DFT results

Q: What does r2SCAN meta-GGA give for Sr2ScTaO6 (Fm-3m)?
A: The E(VB) − E(VB−1) is 0.00 eV.

Task: estimate the r2SCAN meta-GGA result for La$_{5}$YN$_{6}$ (C2/m).
Answer: band gap pressure coefficient -36.8 meV/GPa, theoretical V(dE_g/dV) 4.95 eV, theoretical direct band gap deformation potential ∂E$_{g}$,dir/∂ln V 4.95 eV and bulk modulus of elasticity 135 GPa

Task: estimate the r2SCAN+SOC result for Ru$_{3}$Ga (Fm$\bar{3}$m).
Answer: net spin moment 0.64 μB/atom

Task: estimate the r2SCAN meta-GGA result for HfRuPtCu (Pmmm).
Answer: D(E$_{F}$) 0.76 per eV per atom

As measured, BeO (bromellite, P63mc) has a band gap of 10.2 eV.
Q: What does MS2 give for BeO (beryllia) (F$\bar{4}$3m)?
A: The theoretical bandgap is 7.38 eV.

Task: estimate the DFT (PBEsol) result for the La$_{5}$Se$_{4}$S(100) surface (I4/mmm) (film thickness 6.3 Å) (remark: doubtful).
Answer: electronic density of states near the Fermi level (within about 0.2 eV) 0.559 states/eV per atom

Task: estimate the r2SCAN with HSE06 band edges result for Si replacing vanadium in brannerite-type zinc metavanadate.
Answer: trap level E$_{t}$ − E$_{v}$ (0/-) 1.28 eV and trap depth E$_{c}$ − E$_{t}$ (0/-) 2.54 eV

Q: What does r2SCAN+rVV10 give for Pt(NO$_{3}$)$_{2}$ (platinum dinitrate) (P2$_{1}$/c)?
A: The Pt 5d electron count per atom (filled states) is 8.2, the band center ε_5d − E$_{VBM}$ of occupied Pt states is -1.55 eV, the N 2p electron count per atom (filled states) is 1.8, the band center ε_2p − E$_{VBM}$ of occupied N states is -9.18 eV, the O 2p electron count per atom (filled states) is 4.2 and the band center ε_2p − E$_{VBM}$ of occupied O states is -4.78 eV.

Task: estimate the r2SCAN meta-GGA result for Mg$_{2}$MnNi$_{3}$ (P6$_{3}$/mmc).
Answer: ε″ (interband, 3 eV) 13 and ε″ (interband, 5 eV) 5.5

Task: estimate the r2SCAN meta-GGA result for CuCrHfS$_{4}$ (Cm) (T/K = 600).
Answer: third- to second-order force ratio F$_{3}$/F$_{2}$ in percent at classical thermal displacements 27, 100 × τ$_{4ph}$⁻¹/τ$_{total}$⁻¹ for heat-carrying modes 18 and percent of lattice heat conduction due to interband phonon tunneling 10

Q: What does r2SCAN meta-GGA give for Nb$_{4}$VMo$_{5}$ (P4/mmm)?
A: The reflectance at 450 nm is 58 %, the reflectance at 550 nm is 57 %, the reflectance at 633 nm is 57 % and the reflectance at 650 nm is 58 %.

Task: estimate the r2SCAN meta-GGA result for ScPtZn$_{4}$ (P6/mmm) (remark: metallic, and in good metals electrons carry most of the heat).
Answer: B/G ratio 2.31, longitudinal wave velocity 4.53 km/s, shear wave velocity 2.37 km/s, average elastic wave velocity v$_{m}$ 2.66 km/s, Debye temp. 319 K and minimum lattice contribution to the thermal conductivity 0.84 W m-1 K-1

Task: estimate the r2SCAN+SOC result for Be$_{2}$SnSiAs$_{4}$ (I$\bar{4}$) (remark: The undoped crystal's own electrons and holes change the coefficient by 10 μV/K or more up to 10¹⁸ per cm³ at 900 K, and the second set's often at heavier doping and lower temperature too. Those values hang on the gap, and on giving electrons and holes the same relaxation time. r2SCAN usually makes a gap too narrow. HSE06 gives these bands a gap of 1.20 eV).
Answer: Seebeck coefficient along a at zero doping and T = 600 K -66 μV/K, Seebeck coefficient along a at zero doping and T = 900 K -28 μV/K, thermopower S (undoped, c direction, 600 K) 321 μV/K and thermopower S (undoped, c direction, 900 K) 292 μV/K

Q: What does HSE06 hybrid DFT give for Y replacing Ca in orthorhombic dicalcium stannide (4c site (0.16, 0.25, 0.57)) (remark: further charges may be stable)?
A: The trap level E$_{t}$ − E$_{v}$ (+/0) is 0.39 eV and the trap depth E$_{c}$ − E$_{t}$ (+/0) is 0.00 eV.

Task: estimate the PBEsol0 result for SnSiO4 (P312) (+1.5% biaxial strain in the (0001) plane).
Answer: theoretical lowest direct bandgap 4.541 eV

Task: estimate the r2SCAN meta-GGA result for Fe$_{5}$Pd (Cmmm).
Answer: volume 12.5 A^3/atom

Q: What does r2SCAN meta-GGA give for Ca2TaWN5 (Cmc21)?
A: The strongest IR peak position is 744 1/cm, the integrated molar absorption coefficient of the strongest IR band is 2080 km/mol, the total infrared intensity is 13860 km/mol and the maximum polar-mode LO frequency ω$_{LO}$ is 939 1/cm.

Q: What does r2SCAN meta-GGA give for Sr$_{2}$AgO$_{2}$F$_{2}$ (I4/mmm)?
A: The Ag 4d partial density of states at the Fermi level per eV per Ag atom is 0.21, the Sr 4d partial density of states at the Fermi level per eV per Sr atom is 0.003, the O 2p partial density of states at the Fermi level per eV per O atom is 0.13 and the F 2p partial density of states at the Fermi level per eV per F atom is 0.00.

Q: What does r2SCAN meta-GGA give for Ti$_{3}$Ta$_{3}$N (Fd$\bar{3}$m)?
A: The bulk modulus is 171 GPa.

Task: estimate the r2SCAN meta-GGA result for Mg(IO$_{3}$)$_{2}$ (magnesium iodate) (P2$_{1}$).
Answer: energy above the hull (EAH) 0.0 meV/atom, energy of cohesion 3.34 eV/atom, volumetric mass density 4.62 g/cm^3 and E$_{form}$ (SOC) -0.964 eV/atom

Q: What does r2SCAN meta-GGA give for BaZn(CN2)2 (Pbca) (at 300 K)?
A: The third- to second-order force ratio F$_{3}$/F$_{2}$ in percent at classical thermal displacements is 16.

Task: estimate the r2SCAN with HSE06 band edges result for La replacing Sr in double perovskite Sr$_{2}$ScSbO$_{6}$ (P2$_{1}$/c) (optimal growth conditions for forming the defect).
Answer: formation energy E$_{f}$ of the defect with charge +1 for a Fermi level at the top of the valence band -3.12 eV and formation energy E$_{f}$ of the defect with charge -1 for a Fermi level at the top of the valence band 6.47 eV

Task: estimate the r2SCAN meta-GGA result for SrMnGe$_{3}$ (P6$_{3}$/mmc).
Answer: real part of the relative permittivity at 633 nm 4.7 and imaginary part of the dielectric constant at a wavelength of 633 nm 26

Q: What does r2SCAN+rVV10 give for Tl3LaSb2Se6 (C2/m)?
A: The mean atoms-in-molecules (AIM) basin volume for Tl is 30.8 Å3, the mean atoms-in-molecules (AIM) basin volume for La is 22.3 Å3, the mean atoms-in-molecules (AIM) basin volume for Sb is 22.6 Å3 and the mean atoms-in-molecules (AIM) basin volume for Se is 32.1 Å3.

Q: What does HSE06 hybrid DFT give for Ag$_{2}$F$_{5}$ (P$\bar{1}$)?
A: The theoretical bandgap is 1.83 eV.

Task: estimate the r2SCAN+SOC result for KTl$_{2}$PaF$_{8}$ (I$\bar{4}$m2).
Answer: valence-band spin splitting 7 meV and conduction-band spin splitting Δ$_{c}$ 0.00 meV

Task: estimate the HSE06+SOC result for the InAlSb (25% In)/ZnMgTe (50% Zn) interface, pseudomorphic on Zn$_{0.5}$Mg$_{0.5}$Te(110) (remark: this method failed a lab check: barrier for electrons).
Answer: CBO (second layer − the first layer) 0.068 eV

Task: estimate the r2SCAN+rVV10 result for a film of CuInS$_{2}$(110) [I$\bar{4}$2d] on CuAlSe$_{2}$(110) [I$\bar{4}$2d], coincidence cell 2.
Answer: VBO (film − the substrate) -0.03 eV

Q: What does r2SCAN+SOC give for Ag3SnF7 (Cm)?
A: The E$_{g}$ (r2SCAN+SOC) is 1.31 eV.

Task: estimate the r2SCAN+rVV10 result for C$_{5}$H$_{5}$Cs (cyclopentadienylcesium) (Pnma).
Answer: band gap pressure coefficient -88.6 meV/GPa, theoretical V(dE_g/dV) 1.12 eV, theoretical direct band gap deformation potential ∂E$_{g}$,dir/∂ln V 1.10 eV and bulk modulus of elasticity 12.6 GPa

Task: estimate the r2SCAN+rVV10 result for KHgAsCl$_{6}$ (P312).
Answer: energy above the hull (EAH) 76 meV/atom, energy of cohesion 2.54 eV/atom, volumetric mass density 3.40 g/cm^3 and E$_{form}$ (SOC) -1.132 eV/atom

Q: What does r2SCAN shifted to the HSE06 gap give for Ti$_{3}$Sn$_{2}$O$_{10}$ (Cmm2)?
A: The RI (long-wavelength limit) is 2.22, the high-frequency dielectric constant ε$_{∞}$ is 4.94, the n at 589 nm is 2.30, the Δn(λ → ∞) is 0.158, the birefringence at a wavelength of 589 nm is 0.167 and the Abbe no. is 21.